r2SCAN meta-GGA gives CuSn4 (Ccce) (uniaxial strain ε = -1% along [010]) (remark: doubtful) a strain energy per atom of 0.840 meV/atom.
r2SCAN meta-GGA gives Sr2VO3(PO4) (Cm) a F_vib including zero-point energy at 50 K of 76 meV/atom, a F_vib including zero-point energy at 100 K of 73 meV/atom, a F_vib including zero-point energy at 200 K of 61 meV/atom, a F_vib including zero-point energy at 298 K of 43 meV/atom, a F_vib including zero-point energy at 600 K of -50 meV/atom and a F_vib including zero-point energy at 1000 K of -225 meV/atom.
r2SCAN meta-GGA predicts that Y5Pd4Ga (P4/mmm) has an Im ε_inter at ħω = 3 eV of 6.6 and an Im ε_inter at ħω = 5 eV of 9.5.
r2SCAN meta-GGA gives AgAlSeS (Cc) (evaluated at temperature T = 300 K) a median mean free path of heat-carrying phonons of 8.1 nm, a median v_g of heat-carrying phonons of 1.6 km/s and a median τ_ph (heat carriers) of 5.5 ps.
r2SCAN meta-GGA predicts that La6Co2Zn (Immm) has a mean La Bader volume of 28.9 Å^3, a mean Co Bader volume of 22.5 Å^3 and a mean Zn Bader volume of 32.9 Å^3.
r2SCAN meta-GGA gives Sr2Mg2Ga (C2/c) a plasma energy ħω_p of 2.53 eV, a root-mean-square Fermi velocity of 3.60 ×10⁵ m/s, a ρ_0 × λ of 30.0 ×10⁻¹⁶ Ω m², a minimum plasma frequency of 1.92 eV, a maximum plasma frequency of 2.83 eV and an electrical resistivity times electron mean free path (ρ·λ) for transport along the best axis of 23.8 ×10⁻¹⁶ Ω m².
r²SCAN and r²SCAN+rVV10 predicts that cubic K2SnBr6 (Fm-3m) (remark: has imaginary modes) has an ε_inf of 3.35, a refraction index of 1.83, a birefringence of 0.000, a reflectance in the transparent region below the gap of 0.086, an electronic polarizability α_e of 30.3 Å³ per formula unit and a maximum polar-mode LO frequency ω_LO of 242 cm^-1.
r²SCANh gives half-Heusler LuPtBi (F-43m) an average volume per atom of 24.0 Å³ per atom.
r2SCAN meta-GGA gives PdAl4Si (P4/mmm) a lowest optical-branch frequency at the BZ center (negative for an imaginary mode) of 143.6 cm^-1.
HSE06 hybrid DFT gives KMnIrO6 (P312) a calculated bandgap of 0.00 eV.
HSE06+D3 gives HgPtCl6 (C2/m) (+3% uniaxial deformation along [001], cell otherwise fixed) a lowest optical-branch frequency at the BZ center (negative for an imaginary mode) of 16.61 cm^-1.
r2SCAN meta-GGA gives AuCu3-type UIn3 an Im ε_inter at ħω = 3 eV of 11 and an Im ε_inter at ħω = 5 eV of 11.
r²SCAN+rVV10 predicts that SrAu3Bi3 (P6_3/m) has a Bi quadrupolar coupling constant C_Q (absolute value) of 441 MHz and a max. NQR freq. (Bi) of 71.5 MHz.
r2SCAN meta-GGA gives Tm2AlSi2 (Immm) an energy below which phonons contribute half of the electrical resistivity at 77 K of 14 meV.
r²SCAN+rVV10 gives ZnInGaTe2S2 (P1) a calculated smallest direct gap including spin–orbit coupling (SOC) of 1.62 eV.
r²SCANh gives Mn2SiTe4 (Pccm) an average volume per atom of 34.4 Å³ per atom.